DFT results

| crystal | symmetry | method | result |
|---|---|---|---|
| Gd1 H1 O1 | P4/nmm, tetragonal | LDA+U | volume of the unit cell (6 atoms) 65.10 Å³ |
| Ga2 O7 Ti2 | P2/m, monoclinic | DFT (r2SCAN) | volume of the unit cell (Z = 4) 477.0 Å³ |
| Pd1 Pt3 | Cmmm, orthorhombic | PET-OMat-S (machine-learned potential) | volume of the unit cell 124.0 Å³; number of atoms in the cell 8 |
| Ge1 Sn1 | I-4m2, tetragonal | DFT-PBE | volume of the unit cell 96.85 Å³; number of formula units Z 2; volume per atom 24.21 Å³ |
| LiGeCl3 | P63 | DFT (r2SCAN) | volume of the unit cell 246.6 Å³; number of atoms in the cell 10 |
| Cd3 S1 Se2 | I-4m2, tetragonal | hybrid DFT (HSE06) | volume of the unit cell 333.3 Å³; number of formula units Z 2 |
| O6 Sr2 Ti1 Zr1 | Fm-3m, cubic | LDA+U | volume of the unit cell 504.0 Å³; number of formula units Z 4 |
| zinc-blende CdS | F-43m | DFT (LDA) | volume of the unit cell (Z = 4) 195.3 Å³ |